Computed values

Task: estimate the r²SCAN result for La3Pd2CuIn3 in P-62m.
Answer: Pd NQCC (absolute value) 244 MHz, highest zero-field quadrupole resonance frequency of the Pd nuclei 73.2 MHz, EFG tensor eigenvalue Vzz for Cu -0.45 ×10²¹ V/m², EFG asymmetry parameter η at the Cu site 0.00, Cu NQCC (absolute value) 2.39 MHz and highest zero-field quadrupole resonance frequency of the Cu nuclei 1.20 MHz

Q: What does r2SCAN+rVV10 give for Ca5Bi2As2 in Cmce?
A: The As NQCC (absolute value) is 21.0 MHz and the highest zero-field quadrupole resonance frequency of the As nuclei is 11.5 MHz.